Calculated properties

At the r2SCAN level, Al₅Ni₂Sr (Immm, No. 71) shows an energy above hull (E_hull) of 2 meV per atom, a cohesive energy (E_coh) of 4.14 eV/atom, a density of states at the Fermi level of 0.31 per eV per atom, a band value of the electronic specific heat coefficient of 5.92 mJ/(mol K²) and a D_calc of 4.06 g/cm^3.
At the r2SCAN level, SrZn2Al6 (P4/mmm) shows an energy above hull (E_hull) of 63 meV per atom, a cohesive energy (E_coh) of 3.05 eV/atom, a density of states at the Fermi level of 0.43 per eV per atom, a band value of the electronic specific heat coefficient of 9.09 mJ/(mol K²) and a D_calc of 3.81 g/cm^3.
According to PBEsol+DMFT, Sc₅TiW₂Zn₄ (I4mm, No. 107) has an electronic heat capacity coefficient of 34.94 mJ/(mol K²).
According to PBEsol+DMFT, In₃LaTi₂ (P4/mmm, No. 123) (in the unit cell of LaSc₂In₃) has an electronic heat capacity coefficient of 31.728 mJ/(mol K²).
At the PBEsol+DMFT level, AuCoIn₆NiPd (Pm, No. 6) shows an electronic heat capacity coefficient of 12.98 mJ/(mol K²).
At the r2SCAN level, In5Bi (Cmmm) shows a cohesive energy (E_coh) of 2.35 eV/atom, a density of states at the Fermi level of 0.43 per eV per atom, a band value of the electronic specific heat coefficient of 6.06 mJ/(mol K²), a D_calc of 7.81 g/cm^3 and a ΔHf (incl. SOC) of 0.030 eV/atom.
At the r2SCAN level, GePt₄Sr₂Zn₃ (P4̄m2, No. 115) shows an energy above hull (E_hull) of 50 meV per atom, a cohesive energy (E_coh) of 4.23 eV/atom, a density of states at the Fermi level of 0.42 per eV per atom, a band value of the electronic specific heat coefficient of 9.9 mJ/(mol K²), a D_calc of 10.42 g/cm^3 and a ΔHf (incl. SOC) of -0.742 eV/atom.
According to PBEsol, chalcopyrite BCuSe₂ has an average linear thermal expansion coefficient at 300 K of 7.918 ×10⁻⁶ K⁻¹, a Grüneisen constant γ at 300 K of 1.131, a Cp(300 K) of 85.44 J/(mol K) and a S_298.15 of 108.08 J/(mol K).
According to PBEsol+DMFT, AgCo₃Ni₄ (P4/mmm, No. 123) has an electronic heat capacity coefficient of 201.04 mJ/(mol K²).
According to PBEsol+DMFT, CN₅Nb₆ (P3̄1m, No. 162) has an electronic heat capacity coefficient of 9.49 mJ/(mol K²).
According to PBEsol+DMFT, TiAgCu (I4mm) (on the lattice of ZrAgCu) has an electronic heat capacity coefficient of 13.788 mJ/(mol K²).
At the r2SCAN level, Au₃Cu₂Zn (Cmmm, No. 65) shows an energy above hull (E_hull) of 4 meV per atom, a cohesive energy (E_coh) of 3.37 eV/atom, a density of states at the Fermi level of 0.29 per eV per atom, a band value of the electronic specific heat coefficient of 4.08 mJ/(mol K²), a D_calc of 14.6 g/cm^3 and a ΔHf (incl. SOC) of -0.125 eV/atom.
At the PET-OMAD-S (machine-learned potential) level, rhombohedral SnTe shows a lowest ω_opt(Γ) (< 0 if imaginary) of 30.54 1/cm, an average linear thermal expansion coefficient at 300 K of 15.70 ×10⁻⁶ K⁻¹, a Grüneisen constant γ at 300 K of 1.539, a Cp(300 K) of 50.28 J/(mol K) and a S_298.15 of 99.88 J/(mol K). In experiments on SnTe (Fm-3m), the heat capacity is 51.5 J/(mol K) (298.15 K). In experiments on SnTe (cubic, Fm-3m), the linear thermal expansion coefficient is 21 10⁻⁶/K (270 K) and the standard entropy is 103 J/(mol K).
At the r2SCAN level, Ca₆RuSr₂ (Fm3̄m, No. 225) shows an energy above hull (E_hull) of 42 meV per atom, a cohesive energy (E_coh) of 2.45 eV/atom, a density of states at the Fermi level of 0.76 per eV per atom, a band value of the electronic specific heat coefficient of 16.11 mJ/(mol K²) and a D_calc of 2.29 g/cm^3.
According to r2SCAN+rVV10, amorphous Si₂₇.₇Al₈.₈O₅₃.₄N₁₀.₂ (remark: a learned potential made the glass) has a vibrational entropy at 300 K of 1.58 k_B per atom and a zero-point energy per atom of 103 meV per atom.
According to PBEsol+DMFT, AlNiO₃ (R3c, No. 161) has an electronic heat capacity coefficient of 15.970 mJ/(mol K²).
At the r2SCAN+rVV10 level, amorphous Bi-Nb-Ti-O (cation ratio Bi:Nb:Ti = 58:35:7) (remark: a learned potential made the glass) shows a vibrational entropy at 300 K of 2.96 k_B per atom and a zero-point energy per atom of 59.9 meV per atom.
At the r2SCAN level, Ru₇W (P6̄m2, No. 187) shows an energy above hull (E_hull) of 0.0 meV per atom, a cohesive energy (E_coh) of 6.54 eV/atom, a density of states at the Fermi level of 0.76 per eV per atom, a band value of the electronic specific heat coefficient of 14.32 mJ/(mol K²), a D_calc of 13.43 g/cm^3 and a ΔHf (incl. SOC) of -0.037 eV/atom.
According to r2SCAN, Ir₃Rh₂V₃ (Immm, No. 71) has an energy above hull (E_hull) of 58 meV per atom, a cohesive energy (E_coh) of 6.26 eV/atom, a density of states at the Fermi level of 0.76 per eV per atom, a band value of the electronic specific heat coefficient of 14.40 mJ/(mol K²), a D_calc of 14.19 g/cm^3 and a ΔHf (incl. SOC) of -0.479 eV/atom.
According to r2SCAN+rVV10, Ba₂IrNPd (P4/mmm, No. 123) has an energy above hull (E_hull) of 41 meV per atom, a cohesive energy (E_coh) of 4.87 eV/atom, a density of states at the Fermi level of 0.46 per eV per atom, a band value of the electronic specific heat coefficient of 5.45 mJ/(mol K²), a D_calc of 8.00 g/cm^3 and a ΔHf (incl. SOC) of -0.612 eV/atom.
According to r2SCAN, Au₂Mg₄Pd (R3̄m, No. 166) has an energy above hull (E_hull) of 0.0 meV per atom, a cohesive energy (E_coh) of 3.16 eV/atom, a density of states at the Fermi level of 0.33 per eV per atom, a band value of the electronic specific heat coefficient of 5.46 mJ/(mol K²), a D_calc of 7.63 g/cm^3 and a ΔHf (incl. SOC) of -0.627 eV/atom.
At the r2SCAN level, AgMg₈Rh₂ (Cmmm, No. 65) shows an energy above hull (E_hull) of 67 meV per atom, a cohesive energy (E_coh) of 2.72 eV/atom, a density of states at the Fermi level of 0.45 per eV per atom, a band value of the electronic specific heat coefficient of 11.7 mJ/(mol K²) and a D_calc of 4.07 g/cm^3.
According to r2SCAN, CaCo2N2 (I4/mcm) has an energy above hull (E_hull) of 129 meV per atom, a cohesive energy (E_coh) of 4.52 eV/atom, a density of states at the Fermi level of 0.18 per eV per atom, a band value of the electronic specific heat coefficient of 2.15 mJ/(mol K²) and a D_calc of 4.51 g/cm^3.
According to r2SCAN, Cu₈O₃P₈Y₆ (C222, No. 21) has an energy above hull (E_hull) of 69 meV per atom, a cohesive energy (E_coh) of 5.03 eV/atom, a density of states at the Fermi level of 0.17 per eV per atom, a band value of the electronic specific heat coefficient of 10.2 mJ/(mol K²) and a D_calc of 5.75 g/cm^3.